Computed values

| formula | symmetry | system | lab value | method | remark | result |
|---|---|---|---|---|---|---|
| Mg₅Rh₆Bi | Cmmm | (010) facet, thickness t = 19.8 Å | - | r2SCAN+SOC | doubtful: it includes the strain energy of another functional's geometry | E_surf 1.79 J m⁻² |
| Ti₄AlGa | Cmmm | at the lattice parameters of V₄AlGa | - | r2SCAN meta-GGA | - | mean nearest-neighbour distance 2.617 angstrom; average distance from the Ti site to its 9 nearest neighbors 2.652 angstrom |
| Mn₆(PO₄)₄·H₂O | Cc | - | - | r2SCAN+U | - | valence-band separation Ev1 − Ev2 within the VBM spin channel 0.00 eV |
| Mn2VAl | Fm-3m | - | saturation moment per atom 0.455 μB (L2_1) | r2SCAN meta-GGA | - | magnetic moment per atom 1.04 Bohr magnetons per atom |
| CrCo₂ | P6₃/mmc | - | - | vdW-DF2 | - | lowest zone-center optical phonon frequency (negative if imaginary) 74.15 cm^-1 |
| rhombohedral Bi₂Te₃ | R3̄m | at a pressure of 6 GPa | Bi2Te3 (R-3m) at ambient pressure: smallest direct gap 0.18 eV | HSE06+D3(BJ) | - | calculated min. direct gap 0.553 eV |
| Nb₂RuPtSn₂ | I4̄2d | (001) facet, terminated by half a layer of RuPt, with Nb₂Sn₂ beneath, from the bulk band edges | - | r2SCAN meta-GGA | - | E_vac − E_CBM 3.91 eV |
| Ag₃IrF₆ | P2₁/c | - | - | r2SCAN meta-GGA | - | ratio of bulk modulus to shear modulus 10.2; longitudinal sound velocity 2.90 km/s; transverse wave speed cT 0.85 km/s; Debye velocity 0.97 km/s; θD 120 K; minimum lattice thermal conductivity κ_min 0.44 W m-1 K-1 |